Simulation summary

We ran r2SCAN+U on FeGaRuO6 (P-31c) (at T = 600 K) (remark: metallic, and in good metals electrons carry most of the heat; the lattice part leaves out scattering by electrons, so may be too high) and found that its grain-interior phonon thermal conductivity parallel to a at 100 nm grain size is 2.4 W/m-K, its κL along b in a single 100 nm grain is 2.4 W/m-K and its lattice thermal conductivity along the c axis within a single 100 nm grain is 2.0 W/m-K.

We ran r²SCAN on jadeite (NaAlSi2O6) (at T = 600 K) and found that its grain-interior phonon thermal conductivity parallel to a at 100 nm grain size is 3.3 W/m-K, its κL along b in a single 100 nm grain is 3.5 W/m-K and its lattice thermal conductivity along the c axis within a single 100 nm grain is 5.2 W/m-K.

We ran r²SCAN on HfZrRh2Sb2 (R3m) (at T = 600 K) and found that its grain-interior phonon thermal conductivity parallel to a at 100 nm grain size is 4.9 W/m-K, its κL along b in a single 100 nm grain is 4.9 W/m-K and its lattice thermal conductivity along the c axis within a single 100 nm grain is 4.4 W/m-K.

We ran r2SCAN+U on CoMnP2O7 (P1) (at 300 K) and found that its grain-interior phonon thermal conductivity parallel to a at 100 nm grain size is 1.8 W/m-K, its κL along b in a single 100 nm grain is 1.7 W/m-K and its lattice thermal conductivity along the c axis within a single 100 nm grain is 1.6 W/m-K.

When ScVSbO6 (C2/c) (at T = 300 K) is calculated with r2SCAN+U, the grain-interior phonon thermal conductivity parallel to a at 100 nm grain size is 5.1 W/m-K, the κL along b in a single 100 nm grain is 4.1 W/m-K and the lattice thermal conductivity along the c axis within a single 100 nm grain is 3.6 W/m-K.

We ran r2SCAN+rVV10 on KCoUSe3 (Cmcm) (at 300 K) and found that its grain-interior phonon thermal conductivity parallel to a at 100 nm grain size is 2.4 W/m-K, its κL along b in a single 100 nm grain is 0.49 W/m-K and its lattice thermal conductivity along the c axis within a single 100 nm grain is 2.0 W/m-K.

We ran r²SCAN on LiNdTi2O6 (Pmc2_1) (at T = 300 K) and found that its grain-interior phonon thermal conductivity parallel to a at 100 nm grain size is 3.1 W/m-K, its κL along b in a single 100 nm grain is 3.0 W/m-K and its lattice thermal conductivity along the c axis within a single 100 nm grain is 3.0 W/m-K.

We ran r²SCAN on NaZnHP2O7 (P-1) (at T = 300 K) and found that its grain-interior phonon thermal conductivity parallel to a at 100 nm grain size is 1.8 W/m-K, its κL along b in a single 100 nm grain is 1.4 W/m-K and its lattice thermal conductivity along the c axis within a single 100 nm grain is 1.4 W/m-K.

When Sr3MgPdO6 (R-3c) (at T = 300 K) is calculated with r²SCAN, the grain-interior phonon thermal conductivity parallel to a at 100 nm grain size is 3.4 W/m-K, the κL along b in a single 100 nm grain is 3.4 W/m-K and the lattice thermal conductivity along the c axis within a single 100 nm grain is 5.0 W/m-K.

When Na5TaO5 (C2/c) (at 600 K) is calculated with r²SCAN, the grain-interior phonon thermal conductivity parallel to a at 100 nm grain size is 1.8 W/m-K, the κL along b in a single 100 nm grain is 1.4 W/m-K and the lattice thermal conductivity along the c axis within a single 100 nm grain is 1.6 W/m-K.

We ran r²SCAN on Mg2GeSe4 (Pnma) (at 600 K) and found that its grain-interior phonon thermal conductivity parallel to a at 100 nm grain size is 0.88 W/m-K, its κL along b in a single 100 nm grain is 1.2 W/m-K and its lattice thermal conductivity along the c axis within a single 100 nm grain is 1.5 W/m-K.

When KV(SO4)2 (R-3) (at T = 600 K) is calculated with r2SCAN+U, the grain-interior phonon thermal conductivity parallel to a at 100 nm grain size is 1.7 W/m-K, the κL along b in a single 100 nm grain is 1.7 W/m-K and the lattice thermal conductivity along the c axis within a single 100 nm grain is 0.66 W/m-K.

We ran r2SCAN+rVV10 on ZnSnAs2 (R3m) (at T = 600 K) and found that its grain-interior phonon thermal conductivity parallel to a at 100 nm grain size is 4.4 W/m-K, its κL along b in a single 100 nm grain is 4.4 W/m-K and its lattice thermal conductivity along the c axis within a single 100 nm grain is 2.4 W/m-K.

When ZrGe2O6 (P-31m) (at T = 600 K) is calculated with r²SCAN, the grain-interior phonon thermal conductivity parallel to a at 100 nm grain size is 6.4 W/m-K, the κL along b in a single 100 nm grain is 6.4 W/m-K and the lattice thermal conductivity along the c axis within a single 100 nm grain is 5.6 W/m-K.

We ran r²SCAN on MgZrPd2Bi2 (I-42d) (at T = 300 K) (remark: metallic, and in good metals electrons carry most of the heat; the lattice part leaves out scattering by electrons, so may be too high) and found that its grain-interior phonon thermal conductivity parallel to a at 100 nm grain size is 2.7 W/m-K, its κL along b in a single 100 nm grain is 2.7 W/m-K and its lattice thermal conductivity along the c axis within a single 100 nm grain is 2.6 W/m-K.

When GeAs2O7 (P-1) (at T = 300 K) is calculated with r²SCAN, the grain-interior phonon thermal conductivity parallel to a at 100 nm grain size is 6.6 W/m-K, the κL along b in a single 100 nm grain is 4.3 W/m-K and the lattice thermal conductivity along the c axis within a single 100 nm grain is 3.8 W/m-K.